First-principles data

Task: estimate the r2SCAN result for Ir<sub>3</sub>Mn (Pm-3m, no. 221).
Answer: principal EFG component V<sub>zz</sub> at the Mn site -1.50 ×10²¹ V/m², asymmetry parameter of the electric field gradient at Mn 0.00, Mn quadrupolar coupling constant C<sub>Q</sub> (absolute value) 12.0 MHz and highest nuclear quadrupole resonance frequency of manganese 3.60 MHz

Task: estimate the r2SCAN result for Rh<sub>8</sub>Ta (I4/mmm, no. 139).
Answer: principal EFG component V<sub>zz</sub> at the Ta site -1.24 ×10²¹ V/m², asymmetry parameter of the electric field gradient at Ta 0.00, Ta quadrupolar coupling constant C<sub>Q</sub> (absolute value) 95.0 MHz and highest nuclear quadrupole resonance frequency of tantalum 20.4 MHz

Task: estimate the r2SCAN+U result for LiSr2PuO6 (P21/c).
Answer: principal EFG component V<sub>zz</sub> at the Li site -0.027 ×10²¹ V/m², asymmetry parameter of the electric field gradient at Li 0.79, Li quadrupolar coupling constant C<sub>Q</sub> (absolute value) 0.026 MHz, highest nuclear quadrupole resonance frequency of lithium 0.014 MHz, principal EFG component V<sub>zz</sub> at the Sr site -4.07 ×10²¹ V/m² and asymmetry parameter of the electric field gradient at Sr 0.60

Task: estimate the r2SCAN result for Ni3Ga4 (Ia-3d).
Answer: principal EFG component V<sub>zz</sub> at the Ni site -1.43 ×10²¹ V/m², asymmetry parameter of the electric field gradient at Ni 0.25, Ni quadrupolar coupling constant C<sub>Q</sub> (absolute value) 5.59 MHz and highest nuclear quadrupole resonance frequency of nickel 2.82 MHz

Task: estimate the r2SCAN+rVV10 result for BeTe<sub>2</sub>Zn (Pna2<sub>1</sub>, no. 33).
Answer: principal EFG component V<sub>zz</sub> at the Zn site 0.27 ×10²¹ V/m², asymmetry parameter of the electric field gradient at Zn 0.75, Zn quadrupolar coupling constant C<sub>Q</sub> (absolute value) 0.806 MHz, highest nuclear quadrupole resonance frequency of zinc 0.222 MHz, principal EFG component V<sub>zz</sub> at the Be site 0.02 ×10²¹ V/m² and asymmetry parameter of the electric field gradient at Be 0.23

Task: estimate the r2SCAN result for AlCu<sub>2</sub>InNi<sub>2</sub>Ti<sub>2</sub> (P-4m2, no. 115).
Answer: principal EFG component V<sub>zz</sub> at the Ni site 1.21 ×10²¹ V/m², asymmetry parameter of the electric field gradient at Ni 0.58, Ni quadrupolar coupling constant C<sub>Q</sub> (absolute value) 4.74 MHz, highest nuclear quadrupole resonance frequency of nickel 2.50 MHz, principal EFG component V<sub>zz</sub> at the Cu site 1.07 ×10²¹ V/m² and asymmetry parameter of the electric field gradient at Cu 0.56

Task: estimate the r2SCAN result for ZnP4 (P41212).
Answer: principal EFG component V<sub>zz</sub> at the Zn site 5.95 ×10²¹ V/m², asymmetry parameter of the electric field gradient at Zn 0.04, Zn quadrupolar coupling constant C<sub>Q</sub> (absolute value) 17.6 MHz and highest nuclear quadrupole resonance frequency of zinc 5.27 MHz

Q: What does r2SCAN+rVV10 give for KHC<sub>2</sub>O<sub>4</sub> (P2<sub>1</sub>/c, no. 14)?
A: The principal EFG component V<sub>zz</sub> at the K site is 1.58 ×10²¹ V/m², the asymmetry parameter of the electric field gradient at K is 0.84, the K quadrupolar coupling constant C<sub>Q</sub> (absolute value) is 2.30 MHz, the highest nuclear quadrupole resonance frequency of potassium is 1.28 MHz, the principal EFG component V<sub>zz</sub> at the H site is 1.41 ×10²¹ V/m² and the asymmetry parameter of the electric field gradient at H is 0.21.

Q: What does r2SCAN+U give for MgZn6V12O24 (P1)?
A: The principal EFG component V<sub>zz</sub> at the Mg site is -2.99 ×10²¹ V/m², the asymmetry parameter of the electric field gradient at Mg is 0.12, the Mg quadrupolar coupling constant C<sub>Q</sub> (absolute value) is 14.4 MHz and the highest nuclear quadrupole resonance frequency of magnesium is 4.31 MHz.

Q: What does r2SCAN give for Mg3Pd2Ga (P4/mmm)?
A: The principal EFG component V<sub>zz</sub> at the Pd site is 0.94 ×10²¹ V/m², the asymmetry parameter of the electric field gradient at Pd is 0.00, the Pd quadrupolar coupling constant C<sub>Q</sub> (absolute value) is 15.1 MHz, the highest nuclear quadrupole resonance frequency of palladium is 4.52 MHz, the principal EFG component V<sub>zz</sub> at the Ga site is -0.75 ×10²¹ V/m² and the asymmetry parameter of the electric field gradient at Ga is 0.00.

Task: estimate the r2SCAN result for InMg<sub>2</sub>Sn<sub>2</sub> (Cmmm, no. 65).
Answer: principal EFG component V<sub>zz</sub> at the Mg site -0.21 ×10²¹ V/m², asymmetry parameter of the electric field gradient at Mg 0.86, Mg quadrupolar coupling constant C<sub>Q</sub> (absolute value) 1.02 MHz, highest nuclear quadrupole resonance frequency of magnesium 0.275 MHz, principal EFG component V<sub>zz</sub> at the In site 5.76 ×10²¹ V/m² and asymmetry parameter of the electric field gradient at In 0.58

Q: What does r2SCAN give for Co<sub>2</sub>Eu<sub>2</sub>O<sub>2</sub>SSe (P3m1, no. 156)?
A: The principal EFG component V<sub>zz</sub> at the Se site is -0.59 ×10²¹ V/m², the asymmetry parameter of the electric field gradient at Se is 0.00, the principal EFG component V<sub>zz</sub> at the S site is -2.71 ×10²¹ V/m², the asymmetry parameter of the electric field gradient at S is 0.00, the S quadrupolar coupling constant C<sub>Q</sub> (absolute value) is 4.55 MHz and the highest nuclear quadrupole resonance frequency of sulfur is 2.27 MHz.